Calculated properties

Calculations on Ni3ZnC (Pm-3m) with CHGNet 0.3.0 (machine-learned potential) yield a conventional cell volume (5 atoms) of 53.04 Å³.

Calculations on Pa2Ni8CuSi (Pmmm) with r²SCAN yield a volume of the conventional unit cell of 159.1 Å³ and a number of atoms in the cell of 12.

With r²SCAN, we obtain for CuBa2S3 (Immm) a volume of the unit cell of 326.5 Å³ and a number of atoms in the cell of 12.

Calculations on PtBaF (R-3m) with GGA-PBEsol yield a volume of the conventional unit cell (hexagonal axes, Z = 6) of 404.0 Å³.

Calculations on GaAuZr4 (I422) with HSE yield a cell volume V (Z = 2) of 248.9 Å³.

Calculations on CaKAt3 (P6_3/mmc) with r²SCAN yield a cell volume V of 493.4 Å³, a number of atoms in the cell of 10 and a volume per atom of 49.34 Å³.

With GGA-PBEsol, we obtain for NiRh3Pd (Cm) a cell volume (10 atoms) of 131.3 Å³.

Calculations on ordered K0.5Li0.5NbO3 (C2) with PET-MAD-S 1.6 (machine-learned potential) yield a unit cell volume of 276.7 Å³ and a number of atoms in the cell of 20.

With HSE, we obtain for LuInSn2 (P4/nmm) a cell volume (Z = 2) of 198.2 Å³ and a volume per atom of 24.77 Å³.

Calculations on Sc2Cd (P63/mmc) with HSE12+SOC yield a conventional cell volume (6 atoms) of 137.3 Å³.

With r²SCAN, we obtain for Ru3Sr5 (P-3) a unit cell volume of 1421 Å³ and a number of atoms in the cell of 32.

Calculations on BaO (F-43m) with r²SCAN+D3(BJ)-ATM yield a unit cell volume (Z = 4) of 206.1 Å³.

Calculations on ZnSiO3 (Pbca) with r²SCAN yield a volume of the unit cell (Z = 16) of 886.4 Å³ and a volume per atom of 11.08 Å³.

Calculations on Ba2NiWO6 (Fm-3m) with r²SCAN+U yield a volume of the conventional unit cell (40 atoms) of 528.8 Å³.

Calculations on Al5Zn12Na2 (R-3m) with r²SCAN yield a volume of the conventional unit cell (hexagonal axes) of 925.1 Å³ and a number of atoms in the cell of 57.

With r²SCAN, we obtain for Mn8LiGe3 (Cmcm) a unit cell volume (48 atoms) of 670.6 Å³.

Calculations on Au3Pd2Sm (R3m) with LDA yield a unit cell volume (hexagonal axes, Z = 3) of 320.8 Å³.

Calculations on YInO2S (P4mm) with GGA-PBEsol yield a unit cell volume (Z = 1) of 87.11 Å³ and a volume per atom of 17.42 Å³.

Calculations on Ir3Ge (I4/mcm) with r²SCAN yield a volume of the unit cell (16 atoms) of 228.4 Å³.

Calculations on AlBAs2 (Pmm2) with rev-vdW-DF2 yield a volume of the unit cell of 350.0 Å³ and a number of atoms in the cell of 16.

With r²SCAN, we obtain for Ni2YbAs2 (I4/mmm) a unit cell volume (Z = 2) of 158.9 Å³.

Calculations on C12H16HgN2S8 (C2/m) with rVV10 yield a unit cell volume (78 atoms) of 1068 Å³.

Calculations on Bi4SnPo7 (P-3m1) with r²SCAN+rVV10 yield a conventional cell volume of 435.2 Å³ and a number of formula units Z of 1.

Calculations on ZrI2Br (C2/m) with r²SCAN yield a unit cell volume of 599.8 Å³ and a number of formula units Z of 4.